V-Ru-Au-Zn compound VRuAuZn (#216) by DFT-PBEsol (remark: doubtful: the cell is unstable against strain in DFT) => elastic constant C11 124.2 GPa, elastic constant C12 239.8 GPa, elastic constant C44 41.86 GPa
AgBSi4N4 (#215) by PET-OMAD-S (machine-learned potential) (remark: doubtful: the cell is unstable against strain in DFT) => elastic constant C11 33.04 GPa, elastic constant C12 34.33 GPa, elastic constant C44 -1.54 GPa
Lu2AsBi (#129) by DFT-HSE06 (remark: doubtful: the cell is unstable against strain in DFT) => elastic constant C11 -169.0 GPa, elastic constant C12 276.9 GPa, elastic constant C13 30.82 GPa, elastic constant C33 74.16 GPa, elastic constant C44 -9.67 GPa
W5B21 (tungsten boride) (#176) by BLYP (remark: in the model cell's axes, which needn't be the real crystal's) => elastic constant C11 573 GPa, elastic constant C12 99.5 GPa, elastic constant C13 132 GPa, elastic constant C33 484 GPa, elastic constant C44 234 GPa, elastic constant C66 237 GPa